First-principles data

With r2SCAN, we obtain for ZrCoRbS₃ (P2₁/m) an enthalpy of formation of -1.45 eV/atom. With r2SCAN, we obtain for chalcopyrite CdGeAs₂ an enthalpy of formation of -0.16 eV/atom. When it is measured, the formation enthalpy is -64.8 kJ/mol, or -0.168 eV/atom. Calculations on Pt2AgZn (Pmm2) with r2SCAN yield an enthalpy of formation of -0.22 eV/atom. Calculations on Pt₄ZrHfSc₂La₂ (C222) with rev-vdW-DF2 yield an enthalpy of formation of -0.97 eV/atom. With HSE06+D3, we obtain for InTe (R3m) an enthalpy of formation of -0.37 eV/atom. As measured, InTe (I4/mcm) has a formation enthalpy of -17.2 kcal/mol (298 K). With r2SCAN+rVV10, we obtain for SnY₈As₃Te₄ (R3̄m) an enthalpy of formation of -1.65 eV/atom. With r2SCAN, we obtain for Tl2CaHgF6 (P-1) an enthalpy of formation of -2.49 eV/atom. With r2SCAN, we obtain for PdK₂S₂ (Cmc2₁) an enthalpy of formation of -1.08 eV/atom. With r2SCAN, we obtain for Cu₂DyGe₂ (I4/mmm) an enthalpy of formation of -0.56 eV/atom. Calculations on AgHg2InTe4 (P-42m) with HSEsol yield an enthalpy of formation of -0.32 eV/atom. With TPSS, we obtain for InPdCa₂ (P4/mmm) an enthalpy of formation of -0.51 eV/atom. Calculations on MgSe₂ (P3̄m1) with rev-vdW-DF2 yield an enthalpy of formation of -0.48 eV/atom.